First-principles data

ZrTiO2 [No. 150] by r2SCAN-L -> unit cell volume 140.8 Å³, number of formula units Z 3
TaVO5 [No. 26] by DFT-r2SCAN -> unit cell volume 166.1 Å³, number of atoms in the cell 14
Ba10InGa [No. 139] by HSE12s -> unit cell volume 1371 Å³, number of formula units Z 2
VMoWReSe8 [No. 25] by rVV10 -> unit cell volume (12 atoms) 252.6 Å³, volume per atom 21.05 Å³
Rb2NbBr6 [No. 225] by BEEF-vdW -> unit cell volume 1304 Å³, number of atoms in the cell 36, volume per atom 36.21 Å³
SrZrO3 [R-3c] by vdW-DF3-opt1 -> unit cell volume (hexagonal axes) 414.4 Å³, number of formula units Z 6
PdNbO4 [No. 140] by DFT-r2SCAN -> unit cell volume 249.1 Å³, number of formula units Z 4
CdCuGe2P4 [No. 82] by DFT-r2SCAN -> unit cell volume (16 atoms) 327.3 Å³